First-principles data

With DFT (r2SCAN), we obtain for Sc6InBi [P4/mmm] a cell volume V of 188.9 Å³, a number of formula units Z of 1 and a volume per atom of 23.61 Å³.
Calculations on CaCd2ZnTe4 [R3m] with PET-MAD-S 1.6 (machine-learned potential) yield a unit cell volume (hexagonal axes) of 852.7 Å³ and a number of formula units Z of 3.